compound & symmetry & case & method & result \\
\hline
orthorhombic Ca2RhO3 & Immm & - & DFT (r2SCAN) & magnetization 0.15 T; spin polarization P at the Fermi energy -73 % \\
monoclinic C16H10ZnN4S4 & C2 & (010)-plane biaxial strain: +1% & r2SCAN+D3(BJ) & volume 12.1 Å^3/atom \\